Task: estimate the r²SCAN result for Ce2USe3S3 [No. 189].
Answer: formation energy from the elements -1.9 eV/atom

Q: What does r²SCAN give for BiRh3O6 [Cmmm]?
A: The DOS at the Fermi level (SOC included) is 0.41 per eV per atom.